Calculated properties

PBEsol+DMFT run on Ni1 O4 Ta1 (space group I-4m2) finished: γ = 9.516 mJ/(mol K²)
PBEsol+DMFT run on ScCoPtGa (space group F-43m) finished: γ = 29.316 mJ/(mol K²)
PBEsol+DMFT run on C2 N3 Ta2 Ti3 (space group P3m1) finished: γ = 20.82 mJ/(mol K²)
PBEsol+DMFT run on Heusler TiCo2Al (space group Fm-3m) finished: γ = 18.528 mJ/(mol K²)